First-principles data

Calculations on Ba2Ag (C2/m) with r2SCAN yield an E_hull of 3 meV atom⁻¹, a cohesive energy (E_coh) of 2.49 eV per atom, a DOS at E_F of 0.97 per eV per atom, an unrenormalized Sommerfeld coefficient γ_0 of 6.87 mJ/(mol K²) and a ρ_calc of 4.57 g/cm3.
Calculations on Pt8Ag (P-31m) with r²SCAN, harmonic yield an edge wavenumber ratio ν_high/ν_low for the first gap in the r2SCAN lattice vibration spectrum (1 in the absence of a gap) of 1, a ZPVE (r²SCAN) of 21.9 meV atom⁻¹ and a r2SCAN phonon entropy S_ph(298 K) of 373.5 J/(mol K).
Calculations on La2Mg4CoRh (Amm2) with r2SCAN yield an E_hull of 64 meV atom⁻¹, a cohesive energy (E_coh) of 3.35 eV per atom, a DOS at E_F of 0.59 per eV per atom, an unrenormalized Sommerfeld coefficient γ_0 of 11.04 mJ/(mol K²) and a ρ_calc of 4.82 g/cm3.
Calculations on Pd5SnTe2 (I4/mmm) with r²SCAN+rVV10 yield an E_hull of 0.0 meV atom⁻¹, a cohesive energy (E_coh) of 4.29 eV per atom, a DOS at E_F of 0.32 per eV per atom, an unrenormalized Sommerfeld coefficient γ_0 of 6.00 mJ/(mol K²), a ρ_calc of 9.51 g/cm3 and a formation energy with SOC of -0.446 eV per atom.
With PBEsol+DMFT, we obtain for PtNi2In4 (R-3m) an electronic heat capacity coefficient of 10.479 mJ/(mol K²).
With r2SCAN, we obtain for Ti8WSn2 (Immm) an E_hull of 86 meV atom⁻¹, a cohesive energy (E_coh) of 4.90 eV per atom, a DOS at E_F of 0.72 per eV per atom, an unrenormalized Sommerfeld coefficient γ_0 of 18.7 mJ/(mol K²), a ρ_calc of 6.69 g/cm3 and a formation energy with SOC of -0.170 eV per atom.
Calculations on Zr6Cr3IrPt2 (Cmmm) with PBEsol+DMFT yield an electronic heat capacity coefficient of 40.93 mJ/(mol K²).
Calculations on SrAl3B (P4mm) with PET-MAD, harmonic, at constant volume, on a structure that the potential relaxed and DFT didn't yield a harmonic phonon heat capacity at 298 K calculated with a machine-learned potential of 104.0 J/(mol K).